{"formula": "GaGeSb", "sg": "R-3m, no. 166", "xc": "r2SCAN+rVV10", "energy above the convex hull [meV per atom]": 94, "cohesion energy [eV atom⁻¹]": 3.34, "electronic DOS g(E_F) [per eV per atom]": 0.06, "γ_bare [mJ/(mol K²)]": 0.42, "D_calc [g cm⁻³]": 5.50, "E_form (SOC) [eV atom⁻¹]": -0.044}
{"formula": "CrPdAu6 intermetallic", "sg": "P4/mmm, no. 123", "xc": "DFT (r2SCAN)", "energy above the convex hull [meV per atom]": 14, "cohesion energy [eV atom⁻¹]": 3.59, "electronic DOS g(E_F) [per eV per atom]": 0.33, "γ_bare [mJ/(mol K²)]": 6.16, "D_calc [g cm⁻³]": 16.4, "E_form (SOC) [eV atom⁻¹]": -0.086}
{"formula": "SrAgGa3", "sg": "I-4m2", "xc": "DFT (r2SCAN)", "energy above the convex hull [meV per atom]": 0.0, "cohesion energy [eV atom⁻¹]": 3.06, "electronic DOS g(E_F) [per eV per atom]": 0.30, "γ_bare [mJ/(mol K²)]": 3.55, "D_calc [g cm⁻³]": 6.36}
{"formula": "SrMg3Sn2", "sg": "C2/m", "xc": "DFT (r2SCAN)", "energy above the convex hull [meV per atom]": 35, "cohesion energy [eV atom⁻¹]": 2.67, "electronic DOS g(E_F) [per eV per atom]": 0.26, "γ_bare [mJ/(mol K²)]": 3.72, "D_calc [g cm⁻³]": 4.06, "E_form (SOC) [eV atom⁻¹]": -0.431}
{"formula": "Ba3Au4Bi4 intermetallic", "sg": "Immm, no. 71", "xc": "r2SCAN+rVV10", "energy above the convex hull [meV per atom]": 73, "cohesion energy [eV atom⁻¹]": 3.61, "electronic DOS g(E_F) [per eV per atom]": 0.22, "γ_bare [mJ/(mol K²)]": 5.7, "D_calc [g cm⁻³]": 9.87, "E_form (SOC) [eV atom⁻¹]": -0.658}
{"formula": "Ac3NiAl2O9", "sg": "P-3m1", "xc": "r2SCAN+U", "energy above the convex hull [meV per atom]": 30, "electronic DOS g(E_F) [per eV per atom]": 0.12, "γ_bare [mJ/(mol K²)]": 4.2, "D_calc [g cm⁻³]": 8.87, "E_form (SOC) [eV atom⁻¹]": -3.250}
{"formula": "Sc5Mg2Cu2Ag intermetallic", "sg": "P4/mbm, no. 127", "xc": "DFT (r2SCAN)", "energy above the convex hull [meV per atom]": 52, "cohesion energy [eV atom⁻¹]": 3.55, "electronic DOS g(E_F) [per eV per atom]": 0.92, "γ_bare [mJ/(mol K²)]": 21.7, "D_calc [g cm⁻³]": 4.02}
{"formula": "TiTaB", "sg": "Cmcm", "xc": "DFT (r2SCAN)", "energy above the convex hull [meV per atom]": 67, "cohesion energy [eV atom⁻¹]": 6.82, "electronic DOS g(E_F) [per eV per atom]": 0.48, "γ_bare [mJ/(mol K²)]": 3.39, "D_calc [g cm⁻³]": 9.98, "E_form (SOC) [eV atom⁻¹]": -0.546}
{"formula": "La4AuSn8 intermetallic", "sg": "Pmm2, no. 25", "xc": "DFT (r2SCAN)", "energy above the convex hull [meV per atom]": 24, "cohesion energy [eV atom⁻¹]": 4.19, "electronic DOS g(E_F) [per eV per atom]": 0.34, "γ_bare [mJ/(mol K²)]": 10.5, "D_calc [g cm⁻³]": 7.48, "E_form (SOC) [eV atom⁻¹]": -0.715}
{"formula": "Mo3Te2S4", "sg": "P3m1, no. 156", "xc": "r2SCAN+rVV10", "energy above the convex hull [meV per atom]": 84, "cohesion energy [eV atom⁻¹]": 4.60, "electronic DOS g(E_F) [per eV per atom]": 0.09, "γ_bare [mJ/(mol K²)]": 1.80, "D_calc [g cm⁻³]": 5.91, "E_form (SOC) [eV atom⁻¹]": -0.675}
{"formula": "AlCrGeO6", "sg": "P42nm", "xc": "r2SCAN+U", "energy above the convex hull [meV per atom]": 76, "electronic DOS g(E_F) [per eV per atom]": 0.08, "γ_bare [mJ/(mol K²)]": 1.71, "D_calc [g cm⁻³]": 4.99}
{"formula": "TiTa2Rh9 intermetallic", "sg": "P4/mmm, no. 123", "xc": "DFT (r2SCAN)", "energy above the convex hull [meV per atom]": 2, "cohesion energy [eV atom⁻¹]": 6.46, "electronic DOS g(E_F) [per eV per atom]": 0.52, "γ_bare [mJ/(mol K²)]": 14.6, "D_calc [g cm⁻³]": 12.96, "E_form (SOC) [eV atom⁻¹]": -0.658}
{"formula": "actinium nitride Ac4N3", "sg": "R-3m, no. 166", "xc": "r2SCAN+rVV10", "energy above the convex hull [meV per atom]": 0.0, "cohesion energy [eV atom⁻¹]": 5.41, "electronic DOS g(E_F) [per eV per atom]": 0.39, "γ_bare [mJ/(mol K²)]": 6.44, "D_calc [g cm⁻³]": 9.16, "E_form (SOC) [eV atom⁻¹]": -1.168}
{"formula": "rubidium plutonium bromide RbPu3Br8", "sg": "Pm-3m, no. 221", "xc": "r2SCAN+rVV10", "energy above the convex hull [meV per atom]": 13, "cohesion energy [eV atom⁻¹]": 3.89, "electronic DOS g(E_F) [per eV per atom]": 0.99, "γ_bare [mJ/(mol K²)]": 27.8, "D_calc [g cm⁻³]": 6.19, "E_form (SOC) [eV atom⁻¹]": -1.836}
{"formula": "ScAg6Zn8 intermetallic", "sg": "R-3, no. 148", "xc": "DFT (r2SCAN)", "energy above the convex hull [meV per atom]": 110, "cohesion energy [eV atom⁻¹]": 2.23, "electronic DOS g(E_F) [per eV per atom]": 0.29, "γ_bare [mJ/(mol K²)]": 10.3, "D_calc [g cm⁻³]": 8.11}
{"formula": "La4Pa3ZrN8", "sg": "R-3m", "xc": "DFT (r2SCAN)", "energy above the convex hull [meV per atom]": 5, "cohesion energy [eV atom⁻¹]": 6.69, "electronic DOS g(E_F) [per eV per atom]": 0.40, "γ_bare [mJ/(mol K²)]": 15.2, "D_calc [g cm⁻³]": 9.34, "E_form (SOC) [eV atom⁻¹]": -1.775}
{"formula": "VWRuPt intermetallic", "sg": "Pmmm, no. 47", "xc": "DFT (r2SCAN)", "energy above the convex hull [meV per atom]": 84, "cohesion energy [eV atom⁻¹]": 6.44, "electronic DOS g(E_F) [per eV per atom]": 0.69, "γ_bare [mJ/(mol K²)]": 6.52, "D_calc [g cm⁻³]": 15.39, "E_form (SOC) [eV atom⁻¹]": -0.278}
{"formula": "strontium iridium oxide Sr5Ir6O18", "sg": "Im-3, no. 204", "xc": "DFT (r2SCAN)", "energy above the convex hull [meV per atom]": 148, "cohesion energy [eV atom⁻¹]": 5.13, "electronic DOS g(E_F) [per eV per atom]": 0.46, "γ_bare [mJ/(mol K²)]": 31.3, "D_calc [g cm⁻³]": 7.77, "E_form (SOC) [eV atom⁻¹]": -1.615}
{"formula": "Ca3Ni2Pd7", "sg": "R-3m", "xc": "DFT (r2SCAN)", "energy above the convex hull [meV per atom]": 64, "cohesion energy [eV atom⁻¹]": 4.17, "electronic DOS g(E_F) [per eV per atom]": 0.53, "γ_bare [mJ/(mol K²)]": 14.9, "D_calc [g cm⁻³]": 7.73}
{"formula": "SrAl intermetallic", "sg": "Cmcm, no. 63", "xc": "DFT (r2SCAN)", "energy above the convex hull [meV per atom]": 43, "cohesion energy [eV atom⁻¹]": 2.91, "electronic DOS g(E_F) [per eV per atom]": 0.77, "γ_bare [mJ/(mol K²)]": 3.64, "D_calc [g cm⁻³]": 2.81, "expt.": "SrAl (phase not stated): density 2.782 g/cm³ (X-ray density)"}
{"formula": "Li2Ca3Al", "sg": "P-3m1", "xc": "DFT (r2SCAN)", "energy above the convex hull [meV per atom]": 16, "cohesion energy [eV atom⁻¹]": 2.27, "electronic DOS g(E_F) [per eV per atom]": 0.60, "γ_bare [mJ/(mol K²)]": 8.52, "D_calc [g cm⁻³]": 1.54}
{"formula": "strontium palladium copper antimonide Sr2PdCu4Sb3", "sg": "P-4m2, no. 115", "xc": "DFT (r2SCAN)", "energy above the convex hull [meV per atom]": 65, "cohesion energy [eV atom⁻¹]": 3.62, "electronic DOS g(E_F) [per eV per atom]": 0.23, "γ_bare [mJ/(mol K²)]": 5.5, "D_calc [g cm⁻³]": 7.12, "E_form (SOC) [eV atom⁻¹]": -0.523}
{"formula": "Y2CoCu intermetallic", "sg": "P21/m, no. 11", "xc": "DFT (r2SCAN)", "energy above the convex hull [meV per atom]": 65, "cohesion energy [eV atom⁻¹]": 4.33, "electronic DOS g(E_F) [per eV per atom]": 0.71, "γ_bare [mJ/(mol K²)]": 6.72, "D_calc [g cm⁻³]": 5.88}
{"formula": "Na2YbNb2O7", "sg": "Imm2", "xc": "DFT (r2SCAN)", "energy above the convex hull [meV per atom]": 77, "cohesion energy [eV atom⁻¹]": 5.87, "electronic DOS g(E_F) [per eV per atom]": 0.45, "γ_bare [mJ/(mol K²)]": 12.6, "D_calc [g cm⁻³]": 5.46, "E_form (SOC) [eV atom⁻¹]": -2.798}
{"formula": "ZrIn5", "sg": "P4/mmm", "xc": "DFT (r2SCAN)", "energy above the convex hull [meV per atom]": 154, "cohesion energy [eV atom⁻¹]": 3.04, "electronic DOS g(E_F) [per eV per atom]": 0.50, "γ_bare [mJ/(mol K²)]": 7.02, "D_calc [g cm⁻³]": 7.37}
{"formula": "Ni3Pd7 intermetallic", "sg": "C2/m, no. 12", "xc": "DFT (r2SCAN)", "energy above the convex hull [meV per atom]": 33, "cohesion energy [eV atom⁻¹]": 4.25, "electronic DOS g(E_F) [per eV per atom]": 0.81, "γ_bare [mJ/(mol K²)]": 19.2, "D_calc [g cm⁻³]": 11}
{"formula": "ScCuZn2", "sg": "Fm-3m", "xc": "DFT (r2SCAN)", "energy above the convex hull [meV per atom]": 59, "cohesion energy [eV atom⁻¹]": 2.99, "electronic DOS g(E_F) [per eV per atom]": 0.36, "γ_bare [mJ/(mol K²)]": 3.40, "D_calc [g cm⁻³]": 6.67}
{"formula": "LaCo2Cu intermetallic", "sg": "R3m, no. 160", "xc": "DFT (r2SCAN)", "energy above the convex hull [meV per atom]": 70, "cohesion energy [eV atom⁻¹]": 4.34, "electronic DOS g(E_F) [per eV per atom]": 0.67, "γ_bare [mJ/(mol K²)]": 6.36, "D_calc [g cm⁻³]": 7.36}
{"formula": "CoNi intermetallic", "sg": "P-6m2, no. 187", "xc": "DFT (r2SCAN)", "energy above the convex hull [meV per atom]": 31, "cohesion energy [eV atom⁻¹]": 4.68, "electronic DOS g(E_F) [per eV per atom]": 0.92, "γ_bare [mJ/(mol K²)]": 4.36, "D_calc [g cm⁻³]": 9.22}
{"formula": "strontium lanthanum nitride SrLa5N6", "sg": "C2/m, no. 12", "xc": "DFT (r2SCAN)", "energy above the convex hull [meV per atom]": 50, "cohesion energy [eV atom⁻¹]": 5.52, "electronic DOS g(E_F) [per eV per atom]": 0.77, "γ_bare [mJ/(mol K²)]": 21.7, "D_calc [g cm⁻³]": 6.48}
{"formula": "Pd12In3Sn", "sg": "P4/mmm", "xc": "DFT (r2SCAN)", "energy above the convex hull [meV per atom]": 24, "cohesion energy [eV atom⁻¹]": 4.21, "electronic DOS g(E_F) [per eV per atom]": 0.68, "γ_bare [mJ/(mol K²)]": 25.8, "D_calc [g cm⁻³]": 11.29, "E_form (SOC) [eV atom⁻¹]": -0.475}
{"formula": "Ba3In9Bi2 intermetallic", "sg": "Immm, no. 71", "xc": "DFT (r2SCAN)", "energy above the convex hull [meV per atom]": 71, "cohesion energy [eV atom⁻¹]": 2.79, "electronic DOS g(E_F) [per eV per atom]": 0.44, "γ_bare [mJ/(mol K²)]": 14.4, "D_calc [g cm⁻³]": 7.00, "E_form (SOC) [eV atom⁻¹]": -0.484}